First-principles data

Cu2MgSiS4 (Pmn21) by SCAN → unit-cell volume 295.8 Å³, number of formula units Z 2
BaPt$_2$Ga$_2$ (I4/mmm) by r2SCAN meta-GGA → unit cell volume (Z = 2) 214.3 Å³
Sr$_2$HfSnO$_6$ (P4/mmm) by r2SCAN meta-GGA → unit-cell volume (Z = 1) 136.5 Å³
Ca$_2$Cu$_3$ (Cmcm) by r2SCAN meta-GGA → unit cell volume (20 atoms) 422.0 Å³
Au$_4$Si (Im$\bar{3}$m) by PET-MAD-S 1.6 (machine-learned potential) → unit cell volume 195.8 Å³, number of atoms in the cell 10
MgRuIrSn (F$\bar{4}$3m) by rSCAN → unit-cell volume (16 atoms) 248.2 Å³
Th2OsTe (P63/mmc) by r²SCAN+rVV10 → unit cell volume (8 atoms) 231.5 Å³
SnO (Pmn2$_1$) by DFT-LDA (remark: doubtful: it relaxed to a cell whose proportions differ from the given one's by over 8%) → volume of the unit cell 66.96 Å³, number of formula units Z 2, volume per atom 16.74 Å³
InGaPSb (Pmc2$_1$) by r2SCAN meta-GGA → unit cell volume 216.7 Å³, number of formula units Z 2
PbW2O7 (Fmm2) by r2SCAN meta-GGA → unit-cell volume 518.4 Å³, number of formula units Z 4
Ba2Mg6In (P-3m1) by PET-OMat-S (machine-learned potential) → conventional cell volume (9 atoms) 276.3 Å³
Ca$_2$LaNbO$_6$ (C2/m) by DFT (PBEsol) → cell volume V (Z = 2) 280.8 Å³, volume per atom 14.04 Å³
MgBeSn2P2As2 (P1) by SG4 → unit cell volume (8 atoms) 184.5 Å³, volume per atom 23.06 Å³
MoSn$_3$S$_6$Se$_2$ (C2/m) by DFT (PBEsol) → unit cell volume (Z = 2) 561.7 Å³
ZrTcSb (I4/mmm) by r2SCAN meta-GGA → conventional cell volume 245.8 Å³, number of formula units Z 4
Zn3Se2Cl2 (P-4m2) by HSE06 hybrid DFT → unit cell volume 709.8 Å³, number of atoms in the cell 28
Li$_4$CuAl$_3$O$_8$ (R$\bar{3}$m) by r2SCAN meta-GGA → volume of the conventional unit cell (hexagonal axes, Z = 3) 390.7 Å³
Sr$_3$TiPbO$_7$ (I4mm) by DFT (PBEsol) → cell volume V 340.7 Å³, number of atoms in the cell 24
SnCdHg$_2$Se$_4$ (I$\bar{4}$2m) by HSE06 hybrid DFT → cell volume V 504.2 Å³, number of formula units Z 2, volume per atom 31.51 Å³
ZnMo$_2$O$_4$ (Fd$\bar{3}$m) by r²SCAN+U → volume of the unit cell 673.1 Å³, number of formula units Z 8, volume per atom 12.02 Å³
ordered In$_{0.5}$Al$_{0.5}$Bi (P$\bar{4}$m2) by DFT (PBEsol) → unit cell volume (8 atoms) 279.0 Å³
Mn$_2$FeIn (F$\bar{4}$3m) by MACE-MPA-0 (machine-learned potential) (remark: not the ground state) → unit-cell volume (16 atoms) 231.5 Å³
M'-type GdTaO$_4$ by HSE06 hybrid DFT → volume of the unit cell (Z = 2) 151.9 Å³
RuCu$_2$Al (Fm$\bar{3}$m) by r2SCAN meta-GGA → unit-cell volume (Z = 4) 202.6 Å³